DFT results

| crystal | symmetry | method | result |
|---|---|---|---|
| ZrRh5Ga4 | P4/mmm | r2SCAN | ρλ figure of merit along the worst transport axis 26.9 ×10⁻¹⁶ Ω m² |
| HfAu2Zn3 | P6/mmm | r2SCAN | ρλ figure of merit along the worst transport axis 20.5 ×10⁻¹⁶ Ω m² |
| Ca5Zn4Ge | P4/mmm | r2SCAN | ρλ figure of merit along the worst transport axis 19.9 ×10⁻¹⁶ Ω m² |
| LaAl3Ge3 | R-3 | r2SCAN | ρλ figure of merit along the worst transport axis 897 ×10⁻¹⁶ Ω m² |
| Sr2LaMg2In2 | R-3m | r2SCAN | ρλ figure of merit along the worst transport axis 41.2 ×10⁻¹⁶ Ω m²; degree of spin polarization of the current -19 % |
| Ca5Mg2 | R-3m | r2SCAN | ρλ figure of merit along the worst transport axis 21.8 ×10⁻¹⁶ Ω m² |
| VMnRuAl | P4mm | r2SCAN | ρλ figure of merit along the worst transport axis 47.0 ×10⁻¹⁶ Ω m²; degree of spin polarization of the current 41 % |
| NbPd5Cu2 | I4/mmm | r2SCAN | ρλ figure of merit along the worst transport axis 23.4 ×10⁻¹⁶ Ω m² |